We ran HSE06 + spin-orbit coupling on an AlxGa1−xSb (x = 0.6875)/AlAs1−xSbx (x = 0.8125) heterostructure on a (001) GaSb substrate and found that its electron barrier from the first layer into the second is -0.138 eV, its hole barrier from the first layer into the second is 0.243 eV, its theoretical first layer's gap is 1.335 eV and its theoretical second layer's gap is 1.441 eV.